crystal & space group & system & functional & remark & result \\
\hline
pyrite-type CdS2 & - & Br incorporated on the S sublattice & r²SCAN with HSE06 band edges & - & E_ZPL (electron capture, initial charge 0) 1.50 eV; lattice reorganization energy λ (e⁻ capture, initial q = 0) 0.64 eV; average phonon energy ⟨ħω⟩ for electron trapping at a defect of charge 0 25 meV; Huang–Rhys factor S (lower bound, electron capture, q = 0) 25.6; classical energy barrier to non-radiative electron capture by the defect in charge state 0 0.29 eV; PL band maximum ħω_max for radiative capture of a CBM electron in charge state 0 0.86 eV \\
VScO4 & Cmcm & O self-interstitial & r²SCAN with HSE06 band edges & - & zero-phonon line energy E_ZPL for capture of a hole by the defect with charge -2 2.75 eV; relaxation energy for hole capture in charge state -2 0.94 eV; ⟨ħω⟩ (h⁺ capture, initial q = -2) 64 meV; Huang–Rhys factor (lower bound) for hole capture in the -2 charge state 14.7; classical NMP hole-capture barrier (initial charge state -2) 0.87 eV; vertical emission energy for radiative hole capture by the -2 state 1.81 eV \\
Sn2O3 & R-3 & F incorporated on the O sublattice & r²SCAN+rVV10 with HSE06 band edges & further charges may be stable & E_ZPL (electron capture, initial charge 0) 1.94 eV; lattice reorganization energy λ (e⁻ capture, initial q = 0) 1.15 eV; average phonon energy ⟨ħω⟩ for electron trapping at a defect of charge 0 43 meV; Huang–Rhys factor S (lower bound, electron capture, q = 0) 26.7; classical energy barrier to non-radiative electron capture by the defect in charge state 0 0.13 eV; PL band maximum ħω_max for radiative capture of a CBM electron in charge state 0 0.79 eV \\
CdCN2 & R-3m & Co incorporated on the Cd sublattice & r²SCAN with HSE06 band edges & - & zero-phonon line energy E_ZPL for capture of a hole by the defect with charge -1 2.88 eV; relaxation energy for hole capture in charge state -1 0.47 eV; ⟨ħω⟩ (h⁺ capture, initial q = -1) 117 meV; vertical emission energy for radiative hole capture by the -1 state 2.41 eV \\
hexagonal La2O3 & P-3m1 & Ta on La's site & r²SCAN with HSE06 band edges & further charges may be stable & zero-phonon line energy E_ZPL for capture of a hole by the defect with charge +1 4.23 eV; relaxation energy for hole capture in charge state +1 1.37 eV; ⟨ħω⟩ (h⁺ capture, initial q = +1) 52 meV; classical NMP hole-capture barrier (initial charge state +1) 1.51 eV; vertical emission energy for radiative hole capture by the +1 state 2.87 eV; photoluminescence linewidth at 300 K for recombination of a valence-band hole with the defect in charge state +1 0.72 eV \\
double perovskite MoMgSr2O6 & I4/m & La incorporated on the Sr sublattice & r²SCAN with HSE06 band edges & further charges may be stable; Its formation energy is below zero at every Fermi level, so either the crystal takes up this defect in bulk, or a competing phase that would limit it isn't listed & zero-phonon line energy E_ZPL for capture of a hole by the defect with charge 0 3.02 eV; relaxation energy for hole capture in charge state 0 0.78 eV; ⟨ħω⟩ (h⁺ capture, initial q = 0) 75 meV; Huang–Rhys factor (lower bound) for hole capture in the 0 charge state 10.4; classical NMP hole-capture barrier (initial charge state 0) 1.63 eV; vertical emission energy for radiative hole capture by the 0 state 2.25 eV \\
3C-SiC & F-43m & Mn incorporated on the Si sublattice & r²SCAN with HSE06 band edges & - & zero-phonon line energy E_ZPL for capture of a hole by the defect with charge 0 1.55 eV; relaxation energy for hole capture in charge state 0 0.31 eV; ⟨ħω⟩ (h⁺ capture, initial q = 0) 79 meV; vertical emission energy for radiative hole capture by the 0 state 1.24 eV \\
8H-ZnS & P63mc & Zn self-interstitial & r²SCAN with HSE06 band edges & further charges may be stable & zero-phonon line energy E_ZPL for capture of a hole by the defect with charge +1 2.28 eV; relaxation energy for hole capture in charge state +1 0.83 eV; vertical emission energy for radiative hole capture by the +1 state 1.44 eV; photoluminescence linewidth at 300 K for recombination of a valence-band hole with the defect in charge state +1 0.51 eV \\